With r2SCAN, we obtain for hexagonal ZrAuAl [P63mc, No. 186] a colour parameter L* of 78, a CIELAB a* (+ red, − green) of 0.00, a CIE 1976 b* coordinate of -1 and a CIELAB chroma C* of 1.
With r2SCAN, we obtain for orthorhombic RbPaPuO6 [Imma, No. 74] a me* (DOS) of 5.6 m_0, an effective conduction band density of states (300 K) of 3.3e+20 cm^-3, an energy separation to the next conduction band of the same spin of 0.04 eV, an effective mass (holes) of 16 m_0, a m*_DOS,h of 9.9 m_0 and a hole effective density of states (Nv) at 300 K of 7.8e+20 cm^-3.
With r2SCAN+rVV10, we obtain for triclinic C12H18Cu4I4N4 [P-1, No. 2] a rigidity modulus of 9.2 GPa, a Young modulus of 23.9 GPa, a Poisson's ratio ν of 0.30, a density of 3.33 g cm⁻³, a bulk modulus −V(∂P/∂V) of 18.3 GPa and a universal anisotropy of 2.7.
Calculations on electrons in HgCd2Te2Se [Cmc21] with HSE06 + SOC yield a thermoelectric power at 900 K and a carrier density of 1e+18 cm⁻³ of -314 uV/K and a thermoelectric power at 900 K and a carrier density of 1e+19 cm⁻³ of -146 uV/K.
With r2SCAN, we obtain for hexagonal Lu3(SeO3)4F [P63, No. 173] (at 600 K) a Λ_median of heat-carrying phonons of 10 nm, a median speed of heat-carrying phonons of 1.8 km s⁻¹ and a thermal-conductivity-weighted median phonon lifetime of 3.5 ps.
With r2SCAN, we obtain for Sr4Cu [Pm-3m] a rigidity modulus of 7.3 GPa, a Young modulus of 19.1 GPa, a Poisson's ratio ν of 0.31, a density of 2.93 g cm⁻³, a bulk modulus −V(∂P/∂V) of 17.0 GPa and a universal anisotropy of 0.98.
Calculations on LaOs2Si2 [I4/mmm] with r2SCAN yield an unscreened plasma frequency of 4.2 eV, an RMS Fermi speed of 0.55 ×10⁶ m/s, an ω_log of 17 meV, a ħω̄_2 of 24 meV, an Eliashberg function moment 2∫ω α²F(ω) dω of 160 meV² and a phonon energy at 50% of the integrated e-ph coupling strength λ of 15 meV.
With optB88-vdW, we obtain for monoclinic CoTi2S4 [C2/m, No. 12] (remark: doubtful: it includes the strain energy of another functional's geometry) an enthalpy of formation of -1.3 eV per atom.
With r2SCAN, we obtain for SrPt2Zn9 [I41/amd] a colour parameter L* of 83, a CIELAB a* (+ red, − green) of 2, a CIE 1976 b* coordinate of 6 and a CIELAB chroma C* of 7.
Calculations on triclinic Ca2AlTiSi2O9F [P1, No. 1] with r2SCAN (remark: signs depend on the cell's orientation) yield a piezoelectric coefficient e31 of 0.02 C/m2, a piezoelectric coefficient e32 of 0.01 C/m2, a piezoelectric coefficient e33 of -0.25 C/m2, a piezoelectric coefficient e34 of 0.00 C/m2, a piezoelectric coefficient e35 of 0.08 C/m2 and a piezoelectric coefficient e36 of -0.07 C/m2.
With PET-OMAD-S (machine-learned potential), we obtain for tetragonal ZnNbPt2 [P4/mmm, No. 123] a lowest ω_opt(Γ) (< 0 if imaginary) of 85.07 cm^-1.
With r2SCAN+rVV10, we obtain for orthorhombic CrAsSe3 [Pnma, No. 62] (at 300 K) a κph of 3.2 W/(m·K), a κ_lat without phonon-isotope scattering of 3.2 W/(m·K), a κ_lat (grain size 100 nm) of 2.4 W/(m·K), a lattice thermal diffusivity (D_lat) of 1.8 mm²/s, a volumetric heat capacity at constant volume of 1.74 MJ/(m³ K) and an anharmonic phonon line width in % of frequency (heat-capacity-weighted average) of 1.3.
With r2SCAN+D3(BJ)-ATM, we obtain for a (11-20) slab of trigonal Hf4Sb2AsP [P-3m1, No. 164] (9.5 Å film) an electron work function of 4.1 eV.
Calculations on orthorhombic Cs3GaBr4 [Pmn21, No. 31] with r2SCAN+rVV10 yield a Br 4p-band center vs. VBM (occupied states) of -1.73 eV.
With r2SCAN+D4, we obtain for pyrophanite (MnTiO3) [R-3] (remark: the highest polar mode's) a long-wavelength transverse optical (TO) phonon frequency of 671 cm^-1.
Calculations on monoclinic Sc2Ru3Ga2 [C2/m, No. 12] with r2SCAN yield an average interband contribution to Im(ε) in the 800–2500 nm range of 39.
Calculations on triclinic C10H13NO [P1, No. 1] with r2SCAN+rVV10 yield an electron m* (∥ a) of 0.83 m_0 and an effective electron mass at 10° to the ab-plane normal of 3.6 m_0.
With r2SCAN, we obtain for a (100) slab of triclinic CuTiF6 [P-1, No. 2] (a half layer of Cu termination above F) a computed surface gap of 1.17 eV.
With r2SCAN+rVV10, we obtain for Mn3RuGaSb5 [P3m1] a density of 7.22 g cm⁻³, an energy relative to competing phases of 76 meV/atom, a crystal binding energy relative to isolated atoms of 3.60 eV per atom and a total density of states (TDOS) at EF of 0.41 per eV per atom.
With r2SCAN, we obtain for monoclinic Ca2ZnH3O3F3 [Cm, No. 8] a mean Ca–neighbor distance (6 nearest neighbors) of 2.303 Å and a mean Zn–neighbor distance (6 nearest neighbors) of 2.165 Å.
Calculations on monoclinic K3CaPu2O9 [Cm, No. 8] with r2SCAN+U yield an opposite-spin valence band edge below the VBM of 0.78 eV and a spin splitting between the conduction band edges of 0.15 eV.
With PBEsol, we obtain for hexagonal YCdSi [P-62m, No. 189] a density of states within about 0.2 eV of the Fermi energy of 0.780 states/eV per atom.
Calculations on orthorhombic Si4GeSn3 [Pmm2, No. 25] with GFN1-xTB (tight binding) yield a lowest ω_opt(Γ) (< 0 if imaginary) of 38.41 cm^-1.
With r2SCAN, we obtain for hexagonal Nb6CoGa2 [P-62m, No. 189] a rigidity modulus of 85.3 GPa, a Young modulus of 222 GPa, a Poisson's ratio ν of 0.30, a density of 8.38 g cm⁻³, a bulk modulus −V(∂P/∂V) of 186 GPa and a universal anisotropy of 0.04.
With r2SCAN+rVV10 with HSE06 band edges, we obtain for hydrogen in an interstitial position in cubic In3AlAs4 [P-43m, No. 215] a trap level Et − Ev (+1/-1) of 0.81 eV and a trap depth Ec − Et (+1/-1) of 0.23 eV.
With r2SCAN with HSE06 band edges, we obtain for a zirconium-for-yttrium substitution in monoclinic NaY(PO4)F [C2/m, No. 12] (in the growth that favours it most) a defect formation energy E^f for a mid-gap Fermi level of 0.21 eV.
Calculations on ScWF6 [R-3] (at 300 K) with r2SCAN+U yield a κph of 4.2 W/(m·K), a κ_lat without phonon-isotope scattering of 4.2 W/(m·K), a κ_lat (grain size 100 nm) of 3.5 W/(m·K), a lattice thermal diffusivity (D_lat) of 1.8 mm²/s, a volumetric heat capacity at constant volume of 2.32 MJ/(m³ K) and an anharmonic phonon line width in % of frequency (heat-capacity-weighted average) of 4.0.
With PBEsol, we obtain for a (100) slab of orthorhombic CaAg2SiSe4 [I222, No. 23] (10.6 Å film) a CBM depth below vacuum of 4.3 eV.
With M08-SO, we obtain for tetragonal In2BiP [P-4m2, No. 115] a computed band gap of 0.8 eV.
With r2SCAN, we obtain for tetragonal DyCu4Al8 [I4/mmm, No. 139] a cell volume per atom of 15 Å^3/atom.
With r2SCAN, we obtain for a neutral ruthenium-site vacancy in tetragonal Ru2CoAl3 [P4/mmm, No. 123] (24-atom cell) a mean radial displacement of the defect's first coordination shell (positive outward) of -0.008 Å and a largest host-atom relaxation distance of 0.025 Å.
With r2SCAN+rVV10, we obtain for cubic diiridium phosphide (110) on top of orthorhombic thallium fluoroberyllate (001) (remark: this method failed a lab check: work of separation) a work of separation (WoS) of 0.77 J/m^2.